Computed values

crystal & space group & functional & result \\
\hline
Ba2NF & R-3m & PBEsol & volume of the unit cell (hexagonal axes, Z = 3) 267.2 Å³ \\
Zr2NiSi & Pmmn & r2SCAN & volume of the conventional unit cell (Z = 2) 139.3 Å³; volume per atom 17.41 Å³ \\
TiO2 & P3121 & PBE & volume of the conventional unit cell (9 atoms) 180.8 Å³ \\
IrLiTe2 & P-3m1 & r2SCAN+D3(BJ)-ATM & unit cell volume 85.79 Å³; number of formula units Z 1; volume per atom 21.45 Å³ \\
Al2GaAs3 & Imm2 & PET-OMat-S (machine-learned potential) & conventional cell volume 283.6 Å³; number of formula units Z 2; volume per atom 23.63 Å³ \\
KInTe2O6 & Pnma & r2SCAN & unit-cell volume (Z = 4) 651.2 Å³ \\
SrCu4Zn4 & I4/m & r2SCAN & unit cell volume (Z = 2) 301.5 Å³; volume per atom 16.75 Å³ \\
zinc-blende ZnS & F-43m & revPBE+D3(BJ) & unit cell volume (Z = 4) 152.9 Å³ \\
ZnKNaS2 & P3m1 & PBEsol & volume of the unit cell 117.8 Å³; number of atoms in the cell 5 \\
GaBP2 & P3m1 & PBEsol & unit cell volume (8 atoms) 125.0 Å³ \\
InScN2 & P4/mmm & PBEsol & unit-cell volume 47.54 Å³; number of formula units Z 1; volume per atom 11.88 Å³ \\
HgTlCl3 & Pnma & SCAN & cell volume V (20 atoms) 564.2 Å³ \\
PdRb2F3Br & Amm2 & PET-MAD-S 1.6+D3(BJ) (machine-learned potential) & volume of the conventional unit cell 303.9 Å³; number of atoms in the cell 14 \\
Ba4N2HBr & R-3m & vdW-DF3-opt2 & unit-cell volume (hexagonal axes, Z = 3) 630.2 Å³ \\
Ag2ZnSiS2Te2 & Fmm2 & HSE06 & unit cell volume 813.4 Å³; number of atoms in the cell 32 \\
Hf2TiKO6 & Amm2 & PBEsol & cell volume 270.1 Å³; number of formula units Z 2 \\
Bi4Pd4Zr3 & I-42m & PBEsol & volume of the unit cell (Z = 2) 522.4 Å³ \\
cubic perovskite FeSrO3 & Pm-3m & HSE06 & unit cell volume 56.37 Å³; number of formula units Z 1 \\
GaCuLa2Se5 & Cmc2_1 & r2SCAN+rVV10 & cell volume 875.9 Å³; number of formula units Z 4; volume per atom 24.33 Å³ \\
TaP & Pnma & PET-MAD-S 1.6 (machine-learned potential) & cell volume V (8 atoms) 127.5 Å³; volume per atom 15.93 Å³ \\
Bi2Sc4AsTe & Cmmm & MS1 & unit cell volume 401.4 Å³; number of atoms in the cell 16 \\
AlCu5Nb2 & Pmmm & r2SCAN & conventional cell volume 111.3 Å³; number of formula units Z 1 \\
Sr2K2Ge2O7 & P-3 & LDA & conventional cell volume (13 atoms) 219.9 Å³; volume per atom 16.91 Å³ \\
V2PtNa6F18 & P1 & PBE+U & cell volume (Z = 1) 398.2 Å³ \\
Sn2AgCuY2 & Pm & r2SCAN & volume of the unit cell 571.0 Å³; number of formula units Z 4; volume per atom 23.79 Å³ \\
Ti2O3 & Immm & r2SCAN & unit-cell volume (10 atoms) 105.1 Å³ \\
BaSr8 & I4/mmm & r2SCAN & unit cell volume (Z = 2) 1052 Å³ \\
WTa2SiC4 & P3m1 & PBEsol & conventional cell volume (Z = 1) 101.6 Å³ \\
Al4CuRu & I422 & PBE & unit-cell volume (12 atoms) 186.1 Å³ \\
Ti12K12TeS29 & C2 & r2SCANh & volume of the conventional unit cell 2648 Å³; number of atoms in the cell 108 \\
ZrCu2As2 & P-3m1 & LDA & unit cell volume (Z = 1) 81.45 Å³ \\
K3La3USe8 & R-3m & r2SCAN+rVV10 & cell volume (hexagonal axes) 1504 Å³; number of formula units Z 3; volume per atom 33.42 Å³ \\